Crystal & Space group & Functional & Result \\
\hline
tetragonal Hf$_2$CoNiIr$_2$Al$_2$ & P$\bar{4}$m2, tetragonal & r²SCAN & energy above hull 8 meV/atom; cohesive energy 6.30 eV/atom; states at Fermi level 0.41 per eV per atom; unenhanced Sommerfeld coefficient 7.76 mJ/(mol K²); density 12.76 g/cm³; formation energy with spin-orbit coupling -0.856 eV/atom \\
cubic ordered Hf$_{0.5}$Zr$_{0.5}$Zn$_2$ & F$\bar{4}$3m, cubic & r²SCAN & energy above hull 2 meV/atom; cohesive energy 3.32 eV/atom; states at Fermi level 0.44 per eV per atom; unenhanced Sommerfeld coefficient 3.12 mJ/(mol K²); density 8.99 g/cm³; formation energy with spin-orbit coupling -0.329 eV/atom \\
tetragonal Ba-Ca-Mg-Rh compound BaCaMg$_2$Rh & P4/mmm, tetragonal & r²SCAN & energy above hull 65 meV/atom; cohesive energy 2.84 eV/atom; states at Fermi level 0.57 per eV per atom; unenhanced Sommerfeld coefficient 6.70 mJ/(mol K²); density 3.69 g/cm³ \\
tetragonal Zr-Nb-Ga compound ZrNb$_2$Ga$_4$ & I4/mmm, tetragonal & r²SCAN & energy above hull 10 meV/atom; cohesive energy 4.78 eV/atom; states at Fermi level 0.21 per eV per atom; unenhanced Sommerfeld coefficient 3.43 mJ/(mol K²); density 7.73 g/cm³ \\
cubic Ba-Zn-In compound Ba$_2$ZnIn & Fm$\bar{3}$m, cubic & r²SCAN & energy above hull 55 meV/atom; cohesive energy 2.33 eV/atom; states at Fermi level 0.81 per eV per atom; unenhanced Sommerfeld coefficient 7.68 mJ/(mol K²); density 5.15 g/cm³ \\
orthorhombic Fe-Pt-Al compound Fe$_2$Pt$_3$Al & Cmmm, orthorhombic & r²SCAN & energy above hull 15 meV/atom; cohesive energy 5.58 eV/atom; states at Fermi level 0.41 per eV per atom; unenhanced Sommerfeld coefficient 5.82 mJ/(mol K²); density 14.26 g/cm³; formation energy with spin-orbit coupling -0.561 eV/atom \\
orthorhombic Mg-Ti-Ir compound Mg$_5$TiIr$_6$ & Immm, orthorhombic & r²SCAN & energy above hull 40 meV/atom; cohesive energy 5.18 eV/atom; states at Fermi level 0.34 per eV per atom; unenhanced Sommerfeld coefficient 9.6 mJ/(mol K²); density 12.46 g/cm³; formation energy with spin-orbit coupling -0.496 eV/atom \\
orthorhombic bismuth tin telluride BiSn$_2$Te$_4$ & Fdd2, orthorhombic & r2SCAN+rVV10 & energy above hull 76 meV/atom; cohesive energy 2.97 eV/atom; states at Fermi level 0.32 per eV per atom; unenhanced Sommerfeld coefficient 5.25 mJ/(mol K²); density 6.60 g/cm³; formation energy with spin-orbit coupling -0.159 eV/atom \\
orthorhombic Nb-Cu-Zn-In compound NbCuZnIn & Pmmm, orthorhombic & r²SCAN & energy above hull 81 meV/atom; cohesive energy 3.60 eV/atom; states at Fermi level 0.39 per eV per atom; unenhanced Sommerfeld coefficient 3.68 mJ/(mol K²); density 8.66 g/cm³ \\
orthorhombic Y-Ni-In compound YNi$_2$In & Pmma, orthorhombic & r²SCAN & energy above hull 0.0 meV/atom; cohesive energy 4.42 eV/atom; states at Fermi level 0.69 per eV per atom; unenhanced Sommerfeld coefficient 6.48 mJ/(mol K²); density 7.56 g/cm³ \\
orthorhombic V-Au-Al compound V$_{12}$Au$_3$Al & Pmmm, orthorhombic & r²SCAN & energy above hull 15 meV/atom; cohesive energy 4.52 eV/atom; states at Fermi level 1.00 per eV per atom; unenhanced Sommerfeld coefficient 37.6 mJ/(mol K²); density 8.86 g/cm³; formation energy with spin-orbit coupling -0.174 eV/atom \\
hexagonal barium scandium telluride Ba$_3$ScTe$_5$ & P6$_3$/mcm, hexagonal & r2SCAN+rVV10 & energy above hull 0.0 meV/atom; cohesive energy 4.43 eV/atom; states at Fermi level 0.15 per eV per atom; unenhanced Sommerfeld coefficient 3.06 mJ/(mol K²); density 5.90 g/cm³; formation energy with spin-orbit coupling -1.823 eV/atom \\
tetragonal PuCoBC & P4/nmm, tetragonal & r²SCAN & energy above hull 16 meV/atom; cohesive energy 5.79 eV/atom; states at Fermi level 0.70 per eV per atom; unenhanced Sommerfeld coefficient 6.56 mJ/(mol K²); density 11.42 g/cm³; formation energy with spin-orbit coupling -0.385 eV/atom \\
tetragonal Zr-Fe-Ru compound Zr$_4$FeRu$_3$ & P4/mmm, tetragonal & r²SCAN & energy above hull 28 meV/atom; cohesive energy 6.34 eV/atom; states at Fermi level 0.33 per eV per atom; unenhanced Sommerfeld coefficient 6.32 mJ/(mol K²); density 8.81 g/cm³ \\
tetragonal Ta-Rh-Au compound Ta$_2$RhAu & P4mm, tetragonal & r²SCAN & energy above hull 26 meV/atom; cohesive energy 6.51 eV/atom; states at Fermi level 0.52 per eV per atom; unenhanced Sommerfeld coefficient 4.96 mJ/(mol K²); density 16.43 g/cm³; formation energy with spin-orbit coupling -0.342 eV/atom \\
hexagonal yttrium iridium boride YIrB & P$\bar{6}$m2, hexagonal & r²SCAN & energy above hull 75 meV/atom; cohesive energy 6.57 eV/atom; states at Fermi level 0.76 per eV per atom; unenhanced Sommerfeld coefficient 5.37 mJ/(mol K²); density 9.74 g/cm³; formation energy with spin-orbit coupling -0.752 eV/atom \\